strontium indate (SrIn2O4) in R-3m by r²SCAN+D3(BJ) -> unit cell volume (hexagonal axes, 21 atoms) 332.3 Å³
BaLaN in P4/nmm by DFT (r2SCAN) -> unit-cell volume (Z = 2) 194.1 Å³
BiTaPI in P3m1 by PBE+D3(BJ) -> unit cell volume 289.5 Å³, number of atoms in the cell 12, volume per atom 24.13 Å³
Y3PdAu in Pmc21 by DFT (r2SCAN) -> unit-cell volume (10 atoms) 247.8 Å³
ordered Ga0.8Al0.2As in Imm2 by PET-OMAD-S (machine-learned potential) -> unit cell volume 455.3 Å³, number of atoms in the cell 20, volume per atom 22.76 Å³
AgIn2Sn2 in I4mm by DFT (PBEsol) -> unit-cell volume 238.6 Å³, number of atoms in the cell 10
AlBNP in P-6m2 by DFT-LDA -> cell volume 55.97 Å³, number of formula units Z 1
Cd2SSe in R3m by DFT-LDA -> volume of the conventional unit cell (hexagonal axes) 622.5 Å³, number of formula units Z 6, volume per atom 25.94 Å³
PrLuSe3 in Cmcm by DFT (r2SCAN) -> cell volume 527.2 Å³, number of atoms in the cell 20, volume per atom 26.36 Å³
CdHg3Se3Te in Cm by Stillinger-Weber (force field) -> unit-cell volume 471.2 Å³, number of formula units Z 2
cubic calcium titanate by MACE-MPA-0 (a learned potential that was trained on PBE), at its own relaxed structure and not DFT's -> unit cell volume 58.80 Å³, number of formula units Z 1
Cu2CdSiS2Se2 in Fmm2 by SevenNet-l3i5 (machine-learned potential) -> volume of the unit cell (Z = 4) 681.0 Å³
MgHfF6 in Fm-3m by r²SCAN0 -> cell volume V 496.0 Å³, number of formula units Z 4
lanthanum tantalate (LaTaO4) in P2/c by r²SCAN+rVV10 -> volume of the unit cell 164.0 Å³, number of formula units Z 2
Ir3Zn in P6_3/mmc by DFT (r2SCAN) -> unit-cell volume 112.7 Å³, number of atoms in the cell 8
V2B in I4/mcm by DFT (PBEsol) -> unit-cell volume 122.8 Å³, number of formula units Z 4, volume per atom 10.23 Å³